DFT results

Within r²SCAN+SOC, ThTa4O12 in I4/mmm is found to have a valence spin splitting of 0.00 meV, a valence spin splitting coefficient α of 0.00 eV Å, a conduction spin splitting of 0.00 meV and a conduction spin splitting coefficient α of 0.00 eV Å.
K2TlGaCl4 in P2/m, #10 was studied in r²SCAN+SOC, where its valence spin splitting equals 0.00 meV, its valence spin splitting coefficient α equals 0.00 eV Å, its conduction spin splitting equals 0.00 meV and its conduction spin splitting coefficient α equals 0.00 eV Å.
C13H14N2O3 in P-1, #2 was studied in r²SCAN+SOC, where its valence spin splitting equals 0.00 meV, its valence spin splitting coefficient α equals 0.00 eV Å, its conduction spin splitting equals 0.00 meV and its conduction spin splitting coefficient α equals 0.00 eV Å.
Within r²SCAN+SOC, LiTl2InF6 in Fm-3m, #225 is found to have a valence spin splitting of 0.00 meV, a valence spin splitting coefficient α of 0.00 eV Å, a conduction spin splitting of 0.00 meV and a conduction spin splitting coefficient α of 0.00 eV Å.
Within r²SCAN+SOC, MgGaF5 in P212121 is found to have a valence spin splitting of 1 meV and a conduction spin splitting of 0.00 meV.
La2ZnNiO6 in R-3, #148 was studied in r²SCAN+SOC, where its valence spin splitting equals 0.00 meV, its valence spin splitting coefficient α equals 0.00 eV Å, its conduction spin splitting equals 0.00 meV and its conduction spin splitting coefficient α equals 0.00 eV Å.
Tl3BiF6 in C2/m was studied in r²SCAN+SOC, where its valence spin splitting equals 0.00 meV, its valence spin splitting coefficient α equals 0.00 eV Å, its conduction spin splitting equals 0.00 meV and its conduction spin splitting coefficient α equals 0.00 eV Å.
GaBrCl in C2/m, #12 was studied in r²SCAN+SOC, where its valence spin splitting equals 0.00 meV, its valence spin splitting coefficient α equals 0.00 eV Å, its conduction spin splitting equals 0.00 meV and its conduction spin splitting coefficient α equals 0.00 eV Å.
Within r²SCAN+SOC, FrSrAsO4 in P2_1/m, #11 is found to have a valence spin splitting of 0.00 meV, a valence spin splitting coefficient α of 0.00 eV Å, a conduction spin splitting of 0.00 meV and a conduction spin splitting coefficient α of 0.00 eV Å.
RbCdAsO4 in R-3 was studied in r²SCAN+SOC, where its valence spin splitting equals 0.00 meV, its valence spin splitting coefficient α equals 0.00 eV Å, its conduction spin splitting equals 0.00 meV and its conduction spin splitting coefficient α equals 0.00 eV Å.
LTA-type zeolite SiO2 was studied in r²SCAN+SOC, where its valence spin splitting equals 0.00 meV, its valence spin splitting coefficient α equals 0.00 eV Å, its conduction spin splitting equals 0.00 meV and its conduction spin splitting coefficient α equals 0.00 eV Å.
Within r²SCAN+SOC, Rb2PbMgCl6 in Fm-3m is found to have a valence spin splitting of 0.00 meV, a valence spin splitting coefficient α of 0.00 eV Å, a conduction spin splitting of 0.00 meV and a conduction spin splitting coefficient α of 0.00 eV Å.